First-principles data

Task: estimate the PBE result for a P dopant on an O site (P_O) in α-Rh₂O₃ (P doping level: 8.33%).
Answer: calculated largest spacing between adjacent energy levels near the Fermi level 0.388 eV and calculated gap between the highest occupied and lowest unoccupied levels 0.000 eV
In the lab, undoped Rh2O3 (I, R-3c) shows a band gap of 1.4 eV.

Q: What does PBE give for tetragonal MgH₂P₂O₅ [No. 80]?
A: The ρ_calc is 0.88 g/cm³, the E_hull (compound itself excluded from the hull) is 37 meV atom⁻¹ and the cohesive energy is 4.68 eV/atom.

Q: What does r²SCAN give for the (011) surface of orthorhombic NbPtSi [No. 62]?
A: The work function φ is 3.88 eV.

Task: estimate the r2SCAN+rVV10 result for tetragonal PdPoF₄ [No. 140] (ISPIN = 1).
Answer: formation energy -1.48 eV/atom